DFT results

rhombohedral Al<sub>9</sub>Ni<sub>3</sub>La (space group R32, rhombohedral) was studied in r2SCAN meta-GGA, where its ε″ (interband, 0.5 eV) equals 26, its ε″ (interband, 0.75 eV) equals 15, its ε″ (interband, 1 eV) equals 17, its ε″ (interband, 1.25 eV) equals 22, its ε″ (interband, 1.5 eV) equals 23 and its ε″ (interband, 2 eV) equals 26.
orthorhombic Ru<sub>6</sub>NbZr<sub>5</sub> (space group Immm, orthorhombic) was studied in r2SCAN meta-GGA, where its ε″ (interband, 0.5 eV) equals 49, its ε″ (interband, 0.75 eV) equals 41, its ε″ (interband, 1 eV) equals 30, its ε″ (interband, 1.25 eV) equals 26, its ε″ (interband, 1.5 eV) equals 25 and its ε″ (interband, 2 eV) equals 24.
Within r2SCAN meta-GGA, tetragonal Zn<sub>3</sub>V (space group P4/mmm, tetragonal) is found to have an ε″ (interband, 0.5 eV) of 60, an ε″ (interband, 0.75 eV) of 27, an ε″ (interband, 1 eV) of 24, an ε″ (interband, 1.25 eV) of 24, an ε″ (interband, 1.5 eV) of 20 and an ε″ (interband, 2 eV) of 22.
monoclinic Pd<sub>2</sub>Mg<sub>2</sub>Sc<sub>3</sub> (space group C2/m, monoclinic) was studied in r2SCAN meta-GGA, where its ε″ (interband, 0.5 eV) equals 82, its ε″ (interband, 0.75 eV) equals 50, its ε″ (interband, 1 eV) equals 32, its ε″ (interband, 1.25 eV) equals 27, its ε″ (interband, 1.5 eV) equals 21 and its ε″ (interband, 2 eV) equals 15.
tetragonal PtRhCr (space group I4mm, tetragonal) was studied in r2SCAN meta-GGA, where its ε″ (interband, 0.5 eV) equals 114, its ε″ (interband, 0.75 eV) equals 88, its ε″ (interband, 1 eV) equals 73, its ε″ (interband, 1.25 eV) equals 60, its ε″ (interband, 1.5 eV) equals 50 and its ε″ (interband, 2 eV) equals 33.
Within r2SCAN meta-GGA, tetragonal Ga<sub>8</sub>ZnAg<sub>5</sub> (space group I-4, tetragonal) is found to have an ε″ (interband, 0.5 eV) of 192, an ε″ (interband, 0.75 eV) of 125, an ε″ (interband, 1 eV) of 84, an ε″ (interband, 1.25 eV) of 66, an ε″ (interband, 1.5 eV) of 49 and an ε″ (interband, 2 eV) of 24.
Within r2SCAN meta-GGA, tetragonal Sn<sub>4</sub>PdSc (space group I4/mcm, tetragonal) is found to have an ε″ (interband, 3 eV) of 17 and an ε″ (interband, 5 eV) of 6.6.
Ti4As3 (space group I-43d) was studied in r2SCAN meta-GGA, where its ε″ (interband, 3 eV) equals 11 and its ε″ (interband, 5 eV) equals 10.